Computed values

r2SCAN+rVV10 predicts that MnNi2AuN (P4/mmm) has a volume of the conventional unit cell of 57.45 Å³ and a number of formula units Z of 1.
optB86b-vdW gives the titanium vanadium germanide TiVGe (Ima2) a unit cell volume of 180.7 Å³ and a number of formula units Z of 4.
r²SCAN gives the Y-Zn-Pb compound YZnPb (P63/mmc) a cell volume of 289.2 Å³ and a number of atoms in the cell of 12.
r²SCAN predicts that the rubidium copper germanide Rb3CuGe4 (Pmmn) has a cell volume V of 512.5 Å³ and a number of formula units Z of 2.
r2SCAN+U predicts that the titanium niobium oxide TiNbO4 (P-1) has a cell volume of 135.5 Å³ and a number of atoms in the cell of 12.
PET-MAD (a learned potential that was trained on r2SCAN), at its own relaxed structure and not DFT's gives dimercury dichloride (I4/mmm) a unit cell volume of 226.2 Å³, a number of atoms in the cell of 8 and a volume per atom of 28.28 Å³.
r²SCAN gives Cd6Cu4Ga5LiS16 (P2) a unit cell volume of 679.4 Å³, a number of formula units Z of 1 and a volume per atom of 21.23 Å³.
LDA predicts that ordered Ta0.5Nb0.5C (P4/mmm) has a cell volume (4 atoms) of 42.92 Å³ and a volume per atom of 10.73 Å³.